Simulation summary

Cs₃In₂As₃ (space group Cmme, no. 67) by r2SCAN -> formation energy per atom -0.58 eV atom⁻¹